Simulation summary

| formula | symmetry | theory | remark | mixing energy relative to Au and Co in the Fm3̄m structure [meV/atom] |
|---|---|---|---|---|
| CoAu | P4/mmm | LAK | doubtful: it includes the strain energy of another functional's geometry | 242.5 |